{"compound": "orthorhombic Ba2PtCuAl4", "space_group": "Amm2", "method": "r²SCAN", "elastic constant (C11) [GPa]": 107, "elastic constant (C12) [GPa]": 35.1, "elastic constant (C13) [GPa]": 31.8, "elastic constant (C22) [GPa]": 127, "elastic constant (C23) [GPa]": 30.2, "elastic constant (C33) [GPa]": 77.9}
{"compound": "cubic Li3Hg", "space_group": "Fm-3m", "method": "r²SCAN", "remark": "metallic, and in good metals electrons carry most of the heat", "electronic thermal conductivity by Wiedemann Franz at 300 K [W/(m K)]": 36, "bulk over shear modulus": 3.16, "longitudinal sound speed [km/s]": 2.69, "transverse sound speed [km/s]": 1.27, "mean sound speed [km/s]": 1.43, "Debye temperature [K]": 164, "minimum lattice thermal conductivity [W/(m K)]": 0.44}
{"compound": "K3LiMn2Br9", "space_group": "P-3m1", "method": "r2SCAN+U+rVV10", "magnetisation [T]": 0.24, "spin polarisation at Fermi level [%]": 100}
{"compound": "monoclinic ScWN3", "space_group": "P2_1/m", "system": "Nb on the W site (Nb_W)", "method": "HSE", "transition level above valence band (+3/-1) [eV]": 0.78, "transition level below conduction band (+3/-1) [eV]": 1.81}
{"compound": "CaIrO3-type MgGeO3", "system": "Al on the Ge site (Al_Ge)", "method": "r2SCAN with HSE06 band edges", "remark": "further charges may be stable", "emission width at 300 K (electron capture at charge 0) [eV]": 0.80}
{"compound": "sanbornite (BaSi2O5)", "system": "(100) facet", "method": "r²SCAN", "surface ionization energy [eV]": 5.02}
{"compound": "tetragonal IrNi2GaB", "space_group": "P4/mmm", "method": "PET-OMat-S (machine-learned potential)", "lowest optical phonon at the zone centre (negative if imaginary) [cm⁻¹]": 33.99}
{"compound": "Ba2SrPuO6", "space_group": "P21/c", "method": "r2SCAN+U", "energy above hull [meV/atom]": 0.0, "density [g/cm³]": 6.80}
{"compound": "trigonal Be2SrAs2", "space_group": "P-3m1", "method": "LDA", "remark": "doubtful", "mean electron effective mass [m_e]": 0.39}
{"compound": "Ti4CuAlC2", "space_group": "P-6m2", "method": "r²SCAN", "field gradient Vzz (Cu) [×10²¹ V/m²]": -4.75, "field gradient's asymmetry (Cu)": 0.00, "quadrupole coupling size (Cu) [MHz]": 25.3, "highest NQR line (Cu) [MHz]": 12.6, "field gradient Vzz (Al) [×10²¹ V/m²]": -4.34, "field gradient's asymmetry (Al)": 0.00}
{"compound": "Y4CuS2", "space_group": "Cmcm", "method": "r²SCAN", "field gradient Vzz (Cu) [×10²¹ V/m²]": -4.12, "field gradient's asymmetry (Cu)": 0.26, "quadrupole coupling size (Cu) [MHz]": 21.9, "highest NQR line (Cu) [MHz]": 11.1, "field gradient Vzz (S) [×10²¹ V/m²]": -0.24, "field gradient's asymmetry (S)": 0.59}
{"compound": "TaWReS6", "system": "Cl on the S site (Cl_S) (next to 1 Re and 2 W) in a sheet, sublattice concentration 1/30", "method": "HSE", "substitution energy [eV]": 1.32}